[r²SCAN] LiYFeH6 (F-43m, #216): unit cell volume = 290.5 Å³, number of atoms in the cell = 36
[HSE] InGaAl2N3Sb (Pm, #6): unit cell volume = 135.4 Å³, number of formula units Z = 1, volume per atom = 16.93 Å³